Simulation summary

formula	symmetry	system	observed	method	computed band gap [eV]
RbK2PaF8	I-4m2	-	-	DFT-r2SCAN	5.05
ScHf3N4	Pm-3m	-	-	DFT-r2SCAN	0.00
Nb7Si	I4/mmm	same cell size and shape as V7Si	-	DFT (LDA)	0.00
NaCaTiBiO6	F-43m	-	-	DFT-HSE06	2.76
Sr4CaF10	I4/m	-	-	DFT-HSE06	9.06
Y5PtS4	I4/mmm	(100) surface, 7.8 Å film	-	DFT-HSE06	0.00
Cd2Hg2ZnS5	Cm	(010) slab, t_film = 4.1 Å	-	HSE12s	2.76
LiPtF6	P-31c	-	-	DFT-r2SCAN	0.00
ScIn2VO6	R3	-	-	DFT-HSE06	2.53
SbAl2NAs2	Imm2	same cell size and shape as SbGa2NAs2	-	DFT-HSE06	0.00
In4SnSb2Se	I-42m	-	-	DFT-HSE06	0.19
Zr4Pt4SiGe3	Pm	-	-	HISS	0.00
BiCuO2	P2_1/m	-	-	DFT-HSE06	1.83
C2H6O6	P21/c	-	-	DFT (LDA)	3.63
lead dioxide	P2_1/m	-	PbO2 (β, P42/mnm): optical gap = 1.7 eV	DFT-HSE06	2.30
GaSn4	C2/m	-	-	DFT-HSE06	0.00
ScGe3N5	I4/m	-	-	DFT-r2SCAN	2.51
LiUSiO5	C2/c	-	-	DFT-HSE06	3.99
NaCaTlSn	F-43m	-	-	EV93	0.26
In2SiTe	I-42d	-	-	DFT-HSE06	1.02
Sn2Pb2SSe3	P3m1	at 4.5 GPa	-	GW (G0W0 from HSE06)	0.79
CsIn(SO4)2	P-3	-	-	DFT-HSE06	6.27
KCaAlH6	P312	-	-	DFT-HSE06	3.51
MgNi2In4	R-3m	(10-11) slab, t_film = 3.7 Å	-	DFT-r2SCAN	0.00